According to DFT-HSE06, CsRbO (Pnma, orthorhombic) has a calculated minimum direct band gap of 1.97 eV.
According to DFT-r2SCAN, KBeP (P-6m2) has a density of 2.11 g/cm³, a ΔE vs. competing phases of 36 meV per atom and an atomization energy per atom of 3.24 eV/atom.
At the GFN1-xTB (tight binding) level, ordered Si0.5Ge0.25Sn0.25 (Pmm2, orthorhombic) (biaxial ε∥ = +1.5%, (001) plane) shows a min. optical phonon freq. at Γ (imag. as negative) of 60.72 1/cm.
At the a calculation of effective masses (r²SCAN on HSE06's structure, without spin-orbit coupling) level, thortveitite-type Mg2As2O7 shows a mean hole effective mass mh* of 2.30 mₑ, a DOS effective mass of electrons mde of 0.42 mₑ, a minimum directional electron effective mass of 0.38 mₑ, a maximum directional electron effective mass of 0.47 mₑ, an energy separation to the next conduction band at the CBM of 3.61 eV and a hole density-of-states effective mass of 3.21 mₑ.
At the DFT-r2SCAN level, La2Rh15In2 (R-3m) shows a density of 10.83 g/cm³, a ΔE vs. competing phases of 86 meV per atom, an atomization energy per atom of 5.22 eV/atom and a DOS(EF) of 1.21 per eV per atom.
According to DFT-r2SCAN, K6BaS4 (P4_2/nmc, tetragonal) has a magnetic moment per atom of 0.00 Bohr magnetons per atom.
At the DFT-r2SCAN level, V2WRu (Fm-3m) shows a magnetic moment per atom of 0.00 Bohr magnetons per atom.
According to DFT-r2SCAN, Ni2AlSi (P4/mmm, tetragonal) has a r2SCAN electron-phonon resistivity at room temperature in the lowest-resistivity direction of 7.01 μΩ cm, a ratio of the largest to the smallest principal resistivity calculated with r2SCAN of 1.23, a phonon-limited resistivity at 77 K from the Ziman formula (r2SCAN) of 1.00 μΩ cm, a temperature coefficient of the phonon-limited resistivity at room temperature in r2SCAN of 0.38 % per K, a Drude relaxation time at room temperature (r2SCAN) of 16.5 fs and a r2SCAN plasma frequency of 6.29 eV.
According to DFT-HSE06, Sm2MnReO6 (P2_1/c, monoclinic) (remark: 4f levels left out) has a calculated bandgap energy of 2.35 eV.
According to DFT-r2SCAN, LiGaSnF6 (Pc, monoclinic) has a calculated minimum direct band gap of 5.07 eV.
According to DFT (LDA), CaCl2 (Fm-3m, cubic) has a shear modulus (VRH average) of 17.24 GPa, a VRH Young's modulus of 46.40 GPa, an elastic constant C11 of 106.3 GPa, an elastic constant C12 of 22.08 GPa and an elastic constant C44 of 8.53 GPa.
At the RPBE level, pyrite-type PtP2 (Pa-3) shows a calculated bandgap energy of 1.16 eV.